Formula, Symmetry, System, Functional, Result
ScGdRb2O4, Pnnm, -, "r2SCAN+U ΔSCF, scaled to measurement", est. first 4f-to-5d transition energy of Ce(III) in absorption 2.05 eV
TiCdTeO6, P312, "neutral interstitial Cu atom, cell size N_atoms = 27", HSE06, computed E_LUMO − E_HOMO 0.000 eV
Be4Cu, I-4, -, r2SCAN, total magnetic moment per atom 0.00 μ_B/atom
GaIr2Nb2Sb, I-42d, Ga vacancy defect, HSE06, (+2/+1) charge transition level above the VBM 0.38 eV; (+2/+1) charge transition level below the CBM 0.60 eV
Zr3CoAl3Si2, P-62m, -, r2SCAN, Vzz at the Zr nucleus -2.04 ×10²¹ V/m²; EFG asymmetry parameter η at the Zr site 0.52; magnitude of CQ(Zr) 8.70 MHz; position of the highest-frequency peak in the zirconium NQR spectrum 2.49 MHz; Vzz at the Co nucleus 0.02 ×10²¹ V/m²; Vzz at the Al nucleus -1.94 ×10²¹ V/m²
NiY8Se4S3, R-3m, -, r2SCAN, Vzz at the Ni nucleus -0.49 ×10²¹ V/m²; EFG asymmetry parameter η at the Ni site 0.00; magnitude of CQ(Ni) 1.94 MHz; position of the highest-frequency peak in the nickel NQR spectrum 0.968 MHz; Vzz at the S nucleus 1.42 ×10²¹ V/m²; EFG asymmetry parameter η at the S site 0.88
Ba4PoTe3, Pm-3m, +1.6% biaxial strain in the (001) plane, PBEsol, "lowest optical-branch frequency at the BZ center (negative for an imaginary mode) 35.98 cm⁻¹; orientationally averaged electronic relative permittivity εr,∞ 6.335; orientationally averaged refractive index in the long-wavelength limit 2.517"
CdZn5O6, Pmm2, -, PET-OMAD-S (machine-learned potential), mean atomic volume 12.4 Å³ per atom